First-principles data

Within optB86b-vdW, thulium nickel borocarbide [I4/mmm, #139] is found to have a longitudinal acoustic velocity (vL) of 5.96 km/s, a transverse sound velocity of 3.02 km/s and a Debye temp. of 453 K. As measured, TmNi2B2C (phase not stated) has a Debye temperature of 320 K (1.5 to 400 K, calorimetric, specific heat).
Within r2SCAN+rVV10, amorphous Si0.61B0.32Zn0.07O1.77 (remark: a learned potential made the glass) is found to have a longitudinal sound speed cL of 4.70 km/s and a transverse sound velocity of 2.73 km/s.
B2 TmCd was studied in vdW-DF-cx, where its longitudinal acoustic velocity (vL) equals 3.37 km/s, its transverse sound velocity equals 1.78 km/s and its Debye temp. equals 200 K.
GdRh2Si2 [I4/mmm] was studied in BEEF-vdW, where its longitudinal acoustic velocity (vL) equals 5.64 km/s, its transverse sound velocity equals 3.26 km/s and its Debye temp. equals 419 K.